{"compound": "NbV2S", "space_group": "Cmcm", "method": "r2SCAN+DMFT at 600 K with a fixed double counting", "magnetic-ion contribution to the states at the poorer edge of the DMFT gap (0 if there is no gap or a wide band sets it) [%]": 0.00, "electronic heat capacity coefficient by DMFT [mJ/(mol K²)]": 10.4}
{"compound": "Ti5MnPt6", "space_group": "Immm", "method": "r²SCAN", "energy above hull (E_hull) [meV/atom]": 19, "cohesive energy [eV per atom]": 6.01, "N(EF) [per eV per atom]": 0.53, "band-structure Sommerfeld coefficient γ_band [mJ/(mol K²)]": 15.1, "ρ_calc [g cm⁻³]": 13.31, "formation enthalpy with spin-orbit coupling [eV per atom]": -0.935}
{"compound": "Al0.94Zr0.06O1.27N0.173 glass", "method": "r2SCAN+rVV10", "remark": "a learned potential made the glass", "lattice vibrational entropy at 300 K [k_B per atom]": 1.59, "zero-point energy (ZPE) [meV/atom]": 90.1}
{"compound": "Sc3Ir2Zn", "space_group": "Cmmm", "method": "r²SCAN", "energy above hull (E_hull) [meV/atom]": 11, "cohesive energy [eV per atom]": 5.53, "N(EF) [per eV per atom]": 0.52, "band-structure Sommerfeld coefficient γ_band [mJ/(mol K²)]": 7.32, "ρ_calc [g cm⁻³]": 9.48, "formation enthalpy with spin-orbit coupling [eV per atom]": -0.887}
{"compound": "Sm2Co(SO4)2(TeO3)2", "space_group": "P-1", "method": "r2SCAN+U", "Cv (T = 50 K) [J/(mol K)]": 80, "Cv (T = 100 K) [J/(mol K)]": 181, "Cv (T = 200 K) [J/(mol K)]": 300, "Cv (T = 298 K) [J/(mol K)]": 372, "Cv (T = 600 K) [J/(mol K)]": 466, "Cv (T = 1000 K) [J/(mol K)]": 500}
{"compound": "Ta3Rh", "space_group": "Cmcm", "method": "PBEsol+DMFT", "coefficient of the T-linear term in the electronic heat capacity [mJ/(mol K²)]": 7.792}
{"compound": "PuCuPF", "space_group": "P4/nmm", "method": "r²SCAN", "energy above hull (E_hull) [meV/atom]": 0.0, "cohesive energy [eV per atom]": 4.83, "N(EF) [per eV per atom]": 0.19, "band-structure Sommerfeld coefficient γ_band [mJ/(mol K²)]": 1.76, "ρ_calc [g cm⁻³]": 9.56, "formation enthalpy with spin-orbit coupling [eV per atom]": -1.954}
{"compound": "ordered TiGe0.25Si1.75", "space_group": "I2_12_12_1", "method": "r²SCAN", "isobaric heat capacity at 300 K [J/(mol K)]": 66.6, "specific heat capacity at 300 K [kJ/(kg K)]": 0.579, "electronic contribution to the heat capacity [J/(mol K)]": 0.6}
{"compound": "La5Zn2", "space_group": "Ibam", "method": "r²SCAN", "energy above hull (E_hull) [meV/atom]": 54, "cohesive energy [eV per atom]": 3.38, "N(EF) [per eV per atom]": 1.04, "band-structure Sommerfeld coefficient γ_band [mJ/(mol K²)]": 17.08, "ρ_calc [g cm⁻³]": 6.46}
{"compound": "Cs3NaZn2F9", "space_group": "P-3m1", "method": "r²SCAN", "energy above hull (E_hull) [meV/atom]": 13, "cohesive energy [eV per atom]": 3.61, "N(EF) [per eV per atom]": 0.25, "band-structure Sommerfeld coefficient γ_band [mJ/(mol K²)]": 9.0, "ρ_calc [g cm⁻³]": 5.05}
{"compound": "TiMnNiGa", "space_group": "F-43m", "method": "r²SCAN", "energy above hull (E_hull) [meV/atom]": 131, "cohesive energy [eV per atom]": 4.16, "N(EF) [per eV per atom]": 1.06, "band-structure Sommerfeld coefficient γ_band [mJ/(mol K²)]": 10.04, "ρ_calc [g cm⁻³]": 7.23}
{"compound": "AgIn(SO4)2", "space_group": "C2/m", "method": "r²SCAN", "Cv (T = 50 K) [J/(mol K)]": 56, "Cv (T = 100 K) [J/(mol K)]": 104, "Cv (T = 200 K) [J/(mol K)]": 162, "Cv (T = 298 K) [J/(mol K)]": 199, "Cv (T = 600 K) [J/(mol K)]": 258, "Cv (T = 1000 K) [J/(mol K)]": 282}
{"compound": "amorphous Ta2O5–Y2O3–HfO2 (55.2 mol% Ta2O5, 35.2 mol% Y2O3, 9.5 mol% HfO2)", "method": "r2SCAN+rVV10", "remark": "a learned potential made the glass", "lattice vibrational entropy at 300 K [k_B per atom]": 2.48, "zero-point energy (ZPE) [meV/atom]": 68.4}
{"compound": "Sc4Co2NiZn", "space_group": "R-3m", "method": "PBEsol+DMFT", "coefficient of the T-linear term in the electronic heat capacity [mJ/(mol K²)]": 20.352}
{"compound": "Li2Ba3PaO6", "space_group": "P-3m1", "method": "r²SCAN", "energy above hull (E_hull) [meV/atom]": 52, "cohesive energy [eV per atom]": 5.58, "N(EF) [per eV per atom]": 0.13, "band-structure Sommerfeld coefficient γ_band [mJ/(mol K²)]": 3.7, "ρ_calc [g cm⁻³]": 5.53, "formation enthalpy with spin-orbit coupling [eV per atom]": -2.867}
{"compound": "Rb2WMoN4", "space_group": "I-4", "method": "r²SCAN", "energy above hull (E_hull) [meV/atom]": 65, "cohesive energy [eV per atom]": 4.84, "N(EF) [per eV per atom]": 0.38, "band-structure Sommerfeld coefficient γ_band [mJ/(mol K²)]": 7.20, "ρ_calc [g cm⁻³]": 5.42, "formation enthalpy with spin-orbit coupling [eV per atom]": -0.551}
{"compound": "HfZnAl2", "space_group": "P4/mmm", "method": "r²SCAN", "energy above hull (E_hull) [meV/atom]": 0.0, "cohesive energy [eV per atom]": 4.18, "N(EF) [per eV per atom]": 0.24, "band-structure Sommerfeld coefficient γ_band [mJ/(mol K²)]": 2.24, "ρ_calc [g cm⁻³]": 7.56, "formation enthalpy with spin-orbit coupling [eV per atom]": -0.423}
{"compound": "Fe5Ge", "space_group": "P-3m1", "method": "r²SCAN", "energy above hull (E_hull) [meV/atom]": 7, "cohesive energy [eV per atom]": 4.59, "N(EF) [per eV per atom]": 0.59, "band-structure Sommerfeld coefficient γ_band [mJ/(mol K²)]": 8.34, "ρ_calc [g cm⁻³]": 8.14}
{"compound": "Pr4Ni7In8", "space_group": "Cmmm", "method": "r²SCAN", "energy above hull (E_hull) [meV/atom]": 2, "N(EF) [per eV per atom]": 0.51, "band-structure Sommerfeld coefficient γ_band [mJ/(mol K²)]": 22.6, "ρ_calc [g cm⁻³]": 8.20}
{"compound": "Nb4W3Cr", "space_group": "P4/mmm", "method": "r²SCAN", "energy above hull (E_hull) [meV/atom]": 79, "cohesive energy [eV per atom]": 6.60, "N(EF) [per eV per atom]": 0.72, "band-structure Sommerfeld coefficient γ_band [mJ/(mol K²)]": 13.68, "ρ_calc [g cm⁻³]": 12.35, "formation enthalpy with spin-orbit coupling [eV per atom]": 0.045}
{"compound": "Fe2(PO4)3", "space_group": "R-3c", "method": "r2SCAN+U", "vibrational contribution to the entropy at 50 K [J/(mol K)]": 29, "vibrational contribution to the entropy at 100 K [J/(mol K)]": 95, "vibrational contribution to the entropy at 200 K [J/(mol K)]": 228, "vibrational contribution to the entropy at 298 K [J/(mol K)]": 337, "vibrational contribution to the entropy at 600 K [J/(mol K)]": 575, "vibrational contribution to the entropy at 1000 K [J/(mol K)]": 774}
{"compound": "HfIr4Zn2Sn", "space_group": "P4/mmm", "method": "r²SCAN", "energy above hull (E_hull) [meV/atom]": 55, "cohesive energy [eV per atom]": 5.65, "N(EF) [per eV per atom]": 0.25, "band-structure Sommerfeld coefficient γ_band [mJ/(mol K²)]": 4.72, "ρ_calc [g cm⁻³]": 16.21, "formation enthalpy with spin-orbit coupling [eV per atom]": -0.494}
{"compound": "CmBr2Cl6", "space_group": "P-1", "method": "r2SCAN+rVV10", "energy above hull (E_hull) [meV/atom]": 148, "cohesive energy [eV per atom]": 2.77, "N(EF) [per eV per atom]": 0.53, "band-structure Sommerfeld coefficient γ_band [×10⁻⁴ k_B/K per atom]": 1.50, "ρ_calc [g cm⁻³]": 3.80, "net magnetic moment [μB per formula unit]": 6.04}
{"compound": "CaYIrAg", "space_group": "P4mm", "method": "r²SCAN", "energy above hull (E_hull) [meV/atom]": 95, "cohesive energy [eV per atom]": 4.54, "N(EF) [per eV per atom]": 0.55, "band-structure Sommerfeld coefficient γ_band [mJ/(mol K²)]": 5.16, "ρ_calc [g cm⁻³]": 8.04, "formation enthalpy with spin-orbit coupling [eV per atom]": -0.473}